VCo$_{2}$Ni$_{5}$ (space group Fmm2) was studied in r²SCAN, where its avg. Bader vol. (V) equals 9.2 Å3, its avg. Bader vol. (Co) equals 10.7 Å3 and its avg. Bader vol. (Ni) equals 11.2 Å3.
Ti$_{3}$Ni (space group Pm-3n) was studied in r²SCAN, where its avg. Bader vol. (Ti) equals 12.9 Å3 and its avg. Bader vol. (Ni) equals 21.2 Å3.
Within r²SCAN, Sc$_{5}$HfPd$_{4}$ (space group P4/mmm) is found to have an avg. Bader vol. (Sc) of 11.5 Å3, an avg. Bader vol. (Hf) of 31.2 Å3 and an avg. Bader vol. (Pd) of 25.1 Å3.
Sr$_{2}$Zn$_{3}$In$_{5}$ (space group P-4m2) was studied in r²SCAN, where its avg. Bader vol. (Sr) equals 21.0 Å3, its avg. Bader vol. (Zn) equals 21.7 Å3 and its avg. Bader vol. (In) equals 28.7 Å3.
Cs$_{3}$Bi$_{5}$Cu$_{2}$S$_{10}$ (space group Pnnm) was studied in r2SCAN+rVV10, where its avg. Bader vol. (Cs) equals 37.3 Å3, its avg. Bader vol. (Bi) equals 22.3 Å3, its avg. Bader vol. (Cu) equals 14.5 Å3 and its avg. Bader vol. (S) equals 29.4 Å3.
In$_{4}$GaSn$_{4}$ (space group P2/m) was studied in r²SCAN, where its avg. Bader vol. (In) equals 25.3 Å3, its avg. Bader vol. (Ga) equals 21.7 Å3 and its avg. Bader vol. (Sn) equals 28.0 Å3.
Within r2SCAN+rVV10, Ba$_{2}$Mg$_{2}$P$_{3}$ (space group C2/m) is found to have an avg. Bader vol. (Ba) of 27.4 Å3, an avg. Bader vol. (Mg) of 6.9 Å3 and an avg. Bader vol. (P) of 38.7 Å3.
Within r²SCAN, V$_{2}$CrRh$_{5}$ (space group Pbam) is found to have an avg. Bader vol. (V) of 9.4 Å3, an avg. Bader vol. (Cr) of 10.3 Å3 and an avg. Bader vol. (Rh) of 15.8 Å3.
Within r²SCAN, PuWB4 (space group Pbam) is found to have an avg. Bader vol. (Pu) of 16.9 Å3, an avg. Bader vol. (W) of 13.3 Å3 and an avg. Bader vol. (B) of 8.5 Å3.
AgSn$_{4}$(PO$_{4}$)$_{6}$ (space group P-1) was studied in r²SCAN, where its avg. Bader vol. (Ag) equals 18.1 Å3, its avg. Bader vol. (Sn) equals 9.4 Å3, its avg. Bader vol. (P) equals 2.7 Å3 and its avg. Bader vol. (O) equals 15.7 Å3.
Within r2SCAN+rVV10, Y6SiP2Te3 (space group C2/m) is found to have an avg. Bader vol. (Y) of 16.1 Å3, an avg. Bader vol. (Si) of 34.4 Å3, an avg. Bader vol. (P) of 32.1 Å3 and an avg. Bader vol. (Te) of 39.5 Å3.
Within r2SCAN+rVV10, Cs2TiP2 (space group Ibam) is found to have an avg. Bader vol. (Cs) of 39.7 Å3, an avg. Bader vol. (Ti) of 11.2 Å3 and an avg. Bader vol. (P) of 40.5 Å3.
Ca2Rh4Ga3Sn (space group P-4m2) was studied in r²SCAN, where its avg. Bader vol. (Ca) equals 13.8 Å3, its avg. Bader vol. (Rh) equals 23.1 Å3, its avg. Bader vol. (Ga) equals 16.0 Å3 and its avg. Bader vol. (Sn) equals 21.0 Å3.
MgSn3Cl8 (space group C222) was studied in r2SCAN+rVV10, where its avg. Bader vol. (Mg) equals 5.6 Å3, its avg. Bader vol. (Sn) equals 22.4 Å3 and its avg. Bader vol. (Cl) equals 33.9 Å3.
Within r2SCAN+rVV10, Ba8Pd2Cu (space group C2/m) is found to have an avg. Bader vol. (Ba) of 50.7 Å3, an avg. Bader vol. (Pd) of 41.1 Å3 and an avg. Bader vol. (Cu) of 42.9 Å3.
Mn(N2H5)Cl3·2H2O (space group P21/c) was studied in r2SCAN+U+rVV10, where its avg. Bader vol. (N) equals 12.1 Å3, its avg. Bader vol. (H) equals 2.5 Å3, its avg. Bader vol. (Mn) equals 10.7 Å3, its avg. Bader vol. (O) equals 17.5 Å3 and its avg. Bader vol. (Cl) equals 30.8 Å3.
YCoSn (space group Pnma) was studied in r²SCAN, where its avg. Bader vol. (Y) equals 16.5 Å3, its avg. Bader vol. (Co) equals 18.3 Å3 and its avg. Bader vol. (Sn) equals 28.5 Å3.
ErNi4B (space group P6/mmm) was studied in r²SCAN, where its avg. Bader vol. (Er) equals 14.3 Å3, its avg. Bader vol. (Ni) equals 12.4 Å3 and its avg. Bader vol. (B) equals 7.6 Å3.
Within r²SCAN, Sm7VO4Se8 (space group Pbam) is found to have an avg. Bader vol. (Sm) of 17.4 Å3, an avg. Bader vol. (V) of 9.8 Å3, an avg. Bader vol. (O) of 12.7 Å3 and an avg. Bader vol. (Se) of 32.3 Å3.
K$_{4}$ZnAs$_{2}$ (space group R-3m) was studied in r2SCAN+rVV10, where its avg. Bader vol. (K) equals 26.0 Å3, its avg. Bader vol. (Zn) equals 29.6 Å3 and its avg. Bader vol. (As) equals 55.0 Å3.
K$_{2}$ZnSnTe$_{4}$ (space group I-42m) was studied in r2SCAN+rVV10, where its avg. Bader vol. (K) equals 21.3 Å3, its avg. Bader vol. (Zn) equals 16.7 Å3, its avg. Bader vol. (Sn) equals 23.9 Å3 and its avg. Bader vol. (Te) equals 44.3 Å3.
Sr$_{4}$OI$_{6}$ (space group P6$_{3}$mc) was studied in r2SCAN+rVV10, where its avg. Bader vol. (Sr) equals 19.8 Å3, its avg. Bader vol. (O) equals 18.1 Å3 and its avg. Bader vol. (I) equals 47.3 Å3.
YNi2Ga (space group Pmma) was studied in r²SCAN, where its avg. Bader vol. (Y) equals 15.4 Å3, its avg. Bader vol. (Ni) equals 14.0 Å3 and its avg. Bader vol. (Ga) equals 20.7 Å3.
C$_{13}$H$_{14}$BrNO$_{2}$S$_{2}$ (space group P-1) was studied in r2SCAN+rVV10, where its avg. Bader vol. (C) equals 9.7 Å3, its avg. Bader vol. (H) equals 6.3 Å3, its avg. Bader vol. (O) equals 13.4 Å3, its avg. Bader vol. (N) equals 21.2 Å3, its avg. Bader vol. (S) equals 26.3 Å3 and its avg. Bader vol. (Br) equals 33.0 Å3.